Calculated properties

crystal	symmetry	theory	remark	result
TiMn2S6	P-3m1, No. 164	LDA	-	magnetic moment 5.58 μB per formula unit
Ca3FeNb2O9	P-3m1	AM05+SOC	another spin order may be lower	net magnetic moment 1.75 μB/formula unit
ScSn3Bi5	P1	r²SCAN+rVV10	-	total spin moment 0.00 μB/formula unit
SrCu2B2O6	I4/mcm, No. 140	PBE	not the ground state; doubtful	net moment 1.00 μB per formula unit
LuScNiO4	I4mm	PBEsol	another spin order may be lower	net magnetic moment 0.57 μB per formula unit
TlLa2FeO6	P21/c, No. 14	r²SCAN+U	-	magnetic moment per formula unit 0.00 μB
BaFe2TiO6	C2/c, No. 15	r²SCAN+U	-	total magnetic moment per formula unit 0.00 μB
WP8O14	R-3m, No. 166	r2SCAN	-	net magnetic moment 0.00 μB/formula unit